Computed values

TaMoS4 in P-6m2 by LDA => volume of the unit cell (6 atoms) 105.3 Å³, volume per atom 17.55 Å³
LiAlSe2 in P-4m2 by r2SCAN+D3(BJ) => unit-cell volume 90.13 Å³, number of atoms in the cell 4
TcPt8 in I4/mmm by r2SCAN => cell volume V (18 atoms) 273.8 Å³
Y2FeSi3 in P63/mmc by PBE => unit cell volume (Z = 4) 445.2 Å³, volume per atom 18.55 Å³